Computed values

Within r2SCAN+U, CeCr2VO6 (R3, rhombohedral) is found to have an electron density of states mass of 15 m_e, an effective density of conduction states at 300 K of 1.4e+21 per cm³, a distance to the next conduction band of its spin of 0.78 eV, a distance to the conduction bottom of the other spin of 0.80 eV, a hole density of states mass of 32 m_e and an effective density of valence states at 300 K of 4.5e+21 per cm³.

A native zinc interstitial (Zn_{i}) in Zn4B6O13 (I-43m, cubic) (in the growth that favours it most) was studied in r2SCAN with HSE06 band edges (remark: further charges may be stable), where its formation energy with Fermi level in mid gap equals 2.11 eV.

Within r2SCAN meta-GGA, CuGePSe (R3m) is found to have a field gradient Vzz (Cu) of 1.70 ×10²¹ V/m², a field gradient's asymmetry (Cu) of 0.00, a quadrupole coupling size (Cu) of 9.04 MHz, a highest NQR line (Cu) of 4.52 MHz, a field gradient Vzz (Ge) of -1.06 ×10²¹ V/m² and a field gradient's asymmetry (Ge) of 0.00.

Within r2SCAN meta-GGA, SrCaGaSi (Amm2, orthorhombic) is found to have an interband ε2 (0.5 eV) of 2.4, an interband ε2 (0.75 eV) of 4.4, an interband ε2 (1 eV) of 9.6, an interband ε2 (1.25 eV) of 8.7, an interband ε2 (1.5 eV) of 13 and an interband ε2 (2 eV) of 17.

Pt2Zn2Ge (P-3m1, trigonal) was studied in DFT (PBEsol), where its lowest optical phonon at the zone centre (negative if imaginary) equals 100.1 cm⁻¹, its resistivity from phonons at 300 K (in the basal plane) equals 14.12 μΩ cm, its resistivity from phonons at 300 K (along c) equals 31.26 μΩ cm, its electron-phonon coupling constant λ equals 0.537 and its electrons' mean free path at 300 K equals 6.537 nm.

Y2RuFeZn (Imm2, orthorhombic) was studied in r2SCAN+rVV10, where its density of states within about 0.2 eV of the Fermi level equals 0.643 states/eV per atom, its spin polarisation near the Fermi level equals -7.46 % and its largest spin moment on one atom equals 2.570 μB.

Within r2SCAN+U, LiMnFeO4 (Imma) is found to have a vibrational free energy (50 K) of 75 meV/atom, a vibrational free energy (100 K) of 74 meV/atom, a vibrational free energy (200 K) of 69 meV/atom, a vibrational free energy (298 K) of 57 meV/atom, a vibrational free energy (600 K) of -13 meV/atom and a vibrational free energy (1000 K) of -161 meV/atom.

Sc3CuO6 (P-1, triclinic) (-1.5% biaxial strain in the (010) plane) was studied in r2SCAN meta-GGA, where its volume equals 10.6 Å³ per atom.

Within r2SCAN meta-GGA, Pr2O2Te (I4/mmm) is found to have a formation energy of -3.13 eV per atom.

Within DFT-LDA, TiWCr2N2 (P4mm, tetragonal) is found to have a density of states within about 0.2 eV of the Fermi level of 0.429 states/eV per atom.

Sc5AgIn6 (Immm, orthorhombic) was studied in r2SCAN meta-GGA, where its elastic constant (C44) equals 48.5 GPa, its elastic constant (C55) equals 34.7 GPa and its elastic constant (C66) equals 47.7 GPa.

Within r2SCAN+rVV10, TaCoRu (P63/mmc, hexagonal) is found to have a density of states within about 0.2 eV of the Fermi level of 0.600 states/eV per atom.

Within r2SCAN meta-GGA, BaSr8 (I4/mmm, tetragonal) is found to have a density of 2.65 g/cm³.

V5W3O20 (P-1, triclinic) was studied in r2SCAN+U, where its electron mass (at 6° from a) equals 26 m_e.

Within r2SCAN+rVV10, FrHBr2 (C2/c, monoclinic) is found to have a nearest neighbours (H–Br) of 1.71 Å and a nearest neighbours (Fr–Br) of 3.65 Å.

Within r2SCAN+rVV10, C8H16Cl2O2Pt (C2/c, monoclinic) is found to have a volume of 10.0 Å³ per atom.

Within r2SCAN meta-GGA, FeCoGe2 (C2/m) is found to have a formation energy of 0.01 eV per atom.

C24H24Cl2N8O4Pt (P-1) was studied in r2SCAN+rVV10, where its formation energy equals -0.23 eV per atom.

Within r2SCAN+rVV10 with HSE06 band edges, a tin antisite on the zirconium site (Sn_{Zr}) in Zr3Sn2Se8 (C2/m, monoclinic) (site 2a at 0 0 0) (remark: further charges may be stable) is found to have a zero phonon line (hole capture at charge -2) of 0.57 eV, a relaxation energy (hole capture at charge -2) of 0.29 eV, a mean phonon energy (hole capture at charge -2) of 16 meV, a lower bound on the Huang Rhys factor (hole capture at charge -2) of 18.2 and a classical barrier to nonradiative capture (hole capture at charge -2) of 0.06 eV.

Within HSE06 hybrid DFT, a manganese atom occupying a cadmium lattice site (Mn_{Cd}) in HgCd3Cl8 (R-3m, rhombohedral) is found to have a transition level above valence band (+1/0) of 0.81 eV, a transition level below conduction band (+1/0) of 2.97 eV, a transition level above valence band (0/-2) of 3.68 eV and a transition level below conduction band (0/-2) of 0.10 eV.

Within r2SCAN + SOC, electron transport in CuAlGeTe4 (I-4, tetragonal) (remark: The undoped crystal's own electrons and holes change the coefficient by 10 μV/K or more up to 10¹⁸ per cm³ at 300 K, up to 10¹⁹ at 600 K and up to 10²⁰ at 900 K, and the second set's often at heavier doping and lower temperature too. Those values, of which some even have their sign reversed, hang on the gap, and on giving electrons and holes the same relaxation time. r2SCAN usually makes a gap too narrow. HSE06 gives these bands a gap of 0.56 eV) is found to have a highest power factor over relaxation time (300 K) of 4.4 ×10¹⁰ W/(m K² s), a highest power factor over relaxation time (600 K) of 15 ×10¹⁰ W/(m K² s) and a highest power factor over relaxation time (900 K) of 26 ×10¹⁰ W/(m K² s).

P-type conduction in Ba3Al4O9 (P-1, triclinic) was studied in HSE06 + SOC (remark: The holes are so heavy that they may hop rather than move in bands, which the calculation assumes), where its highest power factor over relaxation time (300 K) equals 3.4 ×10¹⁰ W/(m K² s).

MgVRhIr (F-43m, cubic) was studied in r2SCAN meta-GGA, where its colour CIELAB (L*) equals 79, its colour CIELAB (a*) equals 0.00, its colour CIELAB (b*) equals -2 and its colour CIELAB (C*) equals 2.

Within DFT (PBEsol), half-Heusler HfIrAs is found to have a formation energy of -0.87 eV per atom.

Within r2SCAN meta-GGA, Co3Ge2Si (P1, triclinic) is found to have an electrons per atom (filled shells, Co 3d) of 8.1, a band centre from the Fermi level (filled shells, Co 3d) of -1.96 eV, an electrons per atom (filled shells, Ge 4s) of 1.4, a band centre from the Fermi level (filled shells, Ge 4s) of -9.76 eV, an electrons per atom (filled shells, Ge 4p) of 2.8 and a band centre from the Fermi level (filled shells, Ge 4p) of -5.11 eV.

Bi2ScInO6 (R3, rhombohedral) was studied in r2SCAN meta-GGA, where its energy above hull equals 31 meV/atom, its cohesive energy equals 4.84 eV/atom, its density equals 7.91 g/cm³ and its formation energy with spin-orbit coupling equals -1.945 eV/atom.

KAgFe2Cl8 (P-3m1, trigonal) was studied in r2SCAN+U+rVV10, where its mean Bader charge (K) equals 0.89 e, its mean Bader charge (Ag) equals 0.72 e, its mean Bader charge (Fe) equals 1.61 e and its mean Bader charge (Cl) equals -0.60 e.

HgZnO2 (R-3m) was studied in r2SCAN shifted to the HSE06 gap, where its theoretical onset above band gap equals 0.74 eV, its onset of direct absorption at 10 per μm equals 3.93 eV, its direct absorption at 589 nm equals 0.00 per μm and its efficiency of an ideal solar cell 0.5 μm thick by direct absorption equals 6.4 %.

Within OFR2, HfSn2S3Se3 (R3) is found to have an electron effective mass of 0.51 electron masses.

Within r2SCAN+rVV10, Pm-3m MgAu(110) on R-3c AlF3(01-12) is found to have a shortest distance across of 1.92 Å and an interface dipole of -1.72 eV.

Within r2SCAN meta-GGA, Ba3Pd2Ga9 (Immm, orthorhombic) is found to have a nearest neighbours (Pd–Ga) of 2.53 Å, a nearest neighbours (Ga–Ga) of 2.67 Å and a nearest neighbours (Ba–Ga) of 3.37 Å.

Within DFT (PBEsol), the (40-1) surface of LaCu2In2 (C2/m) is found to have a surface energy of 0.91 J/m².